Calculated properties

r2SCAN+DMFT at 600 K with J = 0 eV and a fixed double counting, paramagnetic, with an assumed rate for phonons run on full-Heusler MnCo₂Ge, j: 0.0, double counting: fixed, bands: r2scan, kelvin: 600 (remark: with mostly assumed scattering) finished: ρ (paramagnetic, DMFT, T = 600 K) = 61 μΩ cm
r2SCAN meta-GGA run on YAg6Al2 (P4/mmm) finished: d_NN(Al–Al) = 2.50 Å, minimum Ag–Al interatomic distance = 2.59 Å, d_NN(Ag–Ag) = 2.89 Å, minimum Y–Al interatomic distance = 3.25 Å